DFT results

Al1 Se8 Zr4 (F-43m); DFT (r2SCAN); conventional cell volume: 1275 Å³; number of formula units Z: 4